Calculations on BaSn(AsO4)2 (space group C2/m) with DFT-HSE06 yield a high-frequency dielectric constant ε_∞ of 2.94, an optical refractive index of 1.72, a refractive index anisotropy (Δn) of 0.032, a reflectance R (hν < E_g) of 0.069 and an electronic polarizability volume of 17.1 Å³ per formula unit.
Calculations on amorphous W40Ni30P20B10 with DFT-r2SCAN (remark: a learned potential made the glass) yield a density ρ of 12.6 g/cm³.
Calculations on TlSbF4 (space group C2) (+1% biaxial strain in the (001) plane) with DFT-HSE06 yield a frequency of the lowest Γ-point optical mode (negative values denote imaginary frequencies) of 38.57 cm⁻¹.
With DFT-r2SCAN, we obtain for Ti3MoGa4 (space group Pmn21) a R(450 nm) of 49 %, a R(550 nm) of 51 %, a R(633 nm) of 52 % and a R(650 nm) of 52 %.
With r2SCAN+rVV10, we obtain for amorphous (Ta2O5)0.6(La2O3)0.23(Al2O3)0.17 (remark: a learned potential made the glass; this method failed its lab check; its conductivities tend to be low) a thermal conductivity at 100 K from Allen-Feldman theory of 0.352 W m-1 K-1, a thermal conductivity at 150 K from Allen-Feldman theory of 0.475 W m-1 K-1, a thermal conductivity at 200 K from Allen-Feldman theory of 0.567 W m-1 K-1, a thermal conductivity at 250 K from Allen-Feldman theory of 0.635 W m-1 K-1, a thermal conductivity at 400 K from Allen-Feldman theory of 0.751 W m-1 K-1 and a thermal conductivity at 500 K from Allen-Feldman theory of 0.789 W m-1 K-1.
With DFT-PBEsol, we obtain for K2MgZn2Se4 (space group C2/m) a calculated energy band gap of 1.9 eV.
Calculations on Y3Ni3Zn (space group Cmcm) with DFT-r2SCAN yield a bulk resistivity times mean free path along the axis where the product is largest of 34.1 ×10⁻¹⁶ Ω m².
With DFT-r2SCAN, we obtain for cooperite (PtS) (at 3 GPa) a relative volume change of -2.097 %.